r²SCAN+rVV10 run on niobium(100)/ferroelectric orthorhombic hafnium oxide (100) (remark: this method failed a lab check: work of separation) finished: work of separation W_sep = 2.28 J/m²
DFT (r2SCAN) run on La2MgIr3As4 in P-4m2 finished: La-5d N(E_F) per eV per La atom = 0.32, La-4f N(E_F) per eV per La atom = 0.085, Ir-5d N(E_F) per eV per Ir atom = 0.43, As-4s N(E_F) per eV per As atom = 0.043, As-4p N(E_F) per eV per As atom = 0.21
r²SCAN shifted to the HSE06 gap run on RbKPdH2 in I4mm finished: theoretical absorption edge offset above E_g = 0.39 eV, photon energy at which the direct absorption coefficient reaches 10 μm⁻¹ = 2.10 eV, ideal solar conversion efficiency of a 0.5 micron thick PV cell without phonon-assisted absorption = 17.0 %
PBEsol+U run on SrV3(BO3)4 in P1 finished: static ε_r = 17.9
DFT (r2SCAN) run on Ca5Zn4In in P4/mmm (remark: metallic, and in good metals electrons carry most of the heat) finished: K/G = 1.49, compressional wave velocity = 4.29 km/s, shear sound velocity = 2.55 km/s, mean sound velocity v_m = 2.83 km/s, Debye temperature = 287 K, amorphous limit of the lattice thermal conductivity = 0.61 W m-1 K-1
r²SCAN+rVV10 run on Ir(001) on B-ended MgB2(0001) (aluminium diboride structure) finished: separation between the metal and substrate slabs = 1.82 Å
hybrid DFT (HSE06) run on ZB gallium(III) arsenide, Be–Si complex (BeGa–SiAs) (remark: shallow levels aren't counted) finished: highest stable charge state = 0 e, minimum stable charge = -2 e
DFT (r2SCAN) run on Pu3Al in Pm-3m finished: Pu-6d N(E_F) per eV per Pu atom = 0.31, Pu-5f N(E_F) per eV per Pu atom = 0.42, Al-3p N(E_F) per eV per Al atom = 0.28
DFT (r2SCAN) run on Ba4Nd2Cu2O9 in P-4n2 finished: molecular-field ordering temperature without the contribution of the 4f moments = 424 K, Curie–Weiss temperature excluding 4f moments = -339 K, magnon bandwidth W = 358 meV, maximum spin-wave velocity = 200 km/s
DFT (r2SCAN) run on YWC2 in Pnma finished: real permittivity ε′ at 633 nm = 6.1, absorptive part ε_2 of the complex permittivity for 633 nm light = 19
HSE06 with spin–orbit coupling run on BaLaCuSe3 in Cmcm, electrons as charge carriers finished: Seebeck coefficient α for a doping density of 1e+18/cm³ at 600 K = -513 μV/K, Seebeck coefficient α for a doping density of 1e+19/cm³ at 600 K = -317 μV/K, Seebeck coefficient α for a doping density of 1e+20/cm³ at 600 K = -139 μV/K
r²SCAN+D3(BJ) run on cuprous cyanide (CuCN) in P6mm, on the lattice of AuCN (remark: without LO-TO splitting) finished: highest phonon wavenumber at q = 0 (without LO–TO splitting) = 2138 1/cm
DFT (r2SCAN) run on K2Li14Zr3O14 in Immm finished: ΔH_f = -2.49 eV/atom
r²SCAN+rVV10 run on RbAm2Cl8 in C2/m finished: Fermi-level density of states = 0.62 per eV per atom
DFT (r2SCAN) run on Ba3SrTa2O9 in P-3m1 finished: bulk modulus = 105 GPa
r²SCAN+U run on NaZnCrO4 in I-4 finished: shortest Cr–O bond length = 1.70 Å, shortest Zn–O bond length = 1.94 Å, shortest Na–O bond length = 2.32 Å